First-principles data

Q: What does DFT-PBEsol give for LaIrGa2 (Cmcm, No. 63)?
A: The cell volume (Z = 4) is 325.7 Å³ and the volume per atom is 20.36 Å³.

Task: estimate the GFN1-xTB (tight binding) result for In5Ga3N8 (C2/m, No. 12).
Answer: cell volume (32 atoms) 416.1 Å³ and volume per atom 13.00 Å³

Q: What does BEEF-vdW give for ScTeSe (P1, No. 1)?
A: The cell volume is 150.9 Å³, the number of atoms in the cell is 6 and the volume per atom is 25.14 Å³.

Task: estimate the DFT-r2SCAN result for PtZn4 (Im-3m).
Answer: cell volume 186.9 Å³, number of atoms in the cell 10 and volume per atom 18.69 Å³

Task: estimate the SG4 result for La4NiGa3 (Pmm2, No. 25).
Answer: cell volume 201.6 Å³, number of atoms in the cell 8 and volume per atom 25.20 Å³

Q: What does DFT-PBEsol give for Cd3PbTa4O14 (R-3m, No. 166)?
A: The cell volume (hexagonal axes, Z = 3) is 860.7 Å³.

Task: estimate the DFT-PBE result for Cu2CdSiS4 (Pmn21, No. 31).
Answer: cell volume 313.4 Å³, number of formula units Z 2 and volume per atom 19.59 Å³

Q: What does DFT-PBE give for lanthanum lutetium oxide (LaLuO3) (P21/m, No. 11)?
A: The cell volume (Z = 2) is 146.0 Å³.

Q: What does r²SCAN+rVV10 give for Cs6UO6 (R-3, No. 148)?
A: The cell volume (hexagonal axes) is 945.0 Å³ and the number of formula units Z is 3.

Task: estimate the DFT-r2SCAN result for LiLaAlGe2 (I-4m2, No. 119).
Answer: cell volume (Z = 2) 202.2 Å³ and volume per atom 20.22 Å³

Q: What does DFT-r2SCAN give for Cd3SSe2 (Immm, No. 71)?
A: The cell volume is 264.8 Å³ and the number of formula units Z is 2.

Q: What does DFT-r2SCAN give for Rh4Cu3 (I4/mmm, No. 139)?
A: The cell volume (Z = 2) is 180.5 Å³ and the volume per atom is 12.89 Å³.

Q: What does optB86b-vdW give for BaPbSeBrF (P4/nmm)?
A: The cell volume is 275.0 Å³, the number of atoms in the cell is 10 and the volume per atom is 27.50 Å³.

Q: What does GFN1-xTB (tight binding) give for Pt (Fm-3m)?
A: The cell volume is 69.11 Å³ and the number of atoms in the cell is 4.

Q: What does DFT-r2SCAN give for Cu2InGaTe4 (Amm2)?
A: The cell volume is 461.8 Å³, the number of formula units Z is 2 and the volume per atom is 28.87 Å³.

Task: estimate the DFT-PBEsol result for HfZrSi2Se2 (Imma, No. 74).
Answer: cell volume 428.1 Å³ and number of formula units Z 4